1. hexagonal GaAuO₂ (P6₃/mmc, no. 194): PBEsol (remark: without LO-TO splitting) highest phonon wavenumber at q = 0 (without LO–TO splitting) 694 1/cm
2. orthorhombic MgK₂Se₂ (Ibam, no. 72): r2SCAN+rVV10 (remark: without LO-TO splitting) highest phonon wavenumber at q = 0 (without LO–TO splitting) 349 1/cm
3. tetragonal ordered Sn₀.₅Si₀.₅O₂ (I4₁/a, no. 88): PBEsol (remark: without LO-TO splitting) highest phonon wavenumber at q = 0 (without LO–TO splitting) 885 1/cm
4. orthorhombic GaInAsSb (Pmm2, no. 25): PBEsol (remark: without LO-TO splitting) highest phonon wavenumber at q = 0 (without LO–TO splitting) 223 1/cm
5. TaP2 (C2/m): PBEsol (remark: without LO-TO splitting) highest phonon wavenumber at q = 0 (without LO–TO splitting) 450 1/cm
6. Ca2PBr (R-3m): PET-OMat-S (machine-learned potential) (remark: without LO-TO splitting) highest phonon wavenumber at q = 0 (without LO–TO splitting) 256 1/cm
7. YScGaN3 (P3m1): PET-OMAD-S (machine-learned potential) (remark: without LO-TO splitting) highest phonon wavenumber at q = 0 (without LO–TO splitting) 627 1/cm
8. trigonal PbHgSe₂ (P3m1, no. 156): PBE+D3 (remark: without LO-TO splitting) highest phonon wavenumber at q = 0 (without LO–TO splitting) 183 1/cm
9. tetragonal Ru₂AgNi (P4/mmm, no. 123): PET-OMat-S (machine-learned potential) (remark: without LO-TO splitting) highest phonon wavenumber at q = 0 (without LO–TO splitting) 234 1/cm
10. D022 TiAl3 (I4/mmm): PBEsol (remark: without LO-TO splitting) highest phonon wavenumber at q = 0 (without LO–TO splitting) 350 1/cm
11. tetragonal ZnCaSbF (P4/nmm, no. 129): PET-OMAD-S (machine-learned potential) (remark: without LO-TO splitting) highest phonon wavenumber at q = 0 (without LO–TO splitting) 268 1/cm
12. CuPt-ordered In₀.₅Al₀.₅P (R3m, no. 160): PBEsol (remark: without LO-TO splitting) highest phonon wavenumber at q = 0 (without LO–TO splitting) 418 1/cm